- ZrZn2Ge (I4/mmm): r²SCAN average Bader charge of Zr 1.40 e, average Bader charge of Zn -0.39 e, average Bader charge of Ge -0.63 e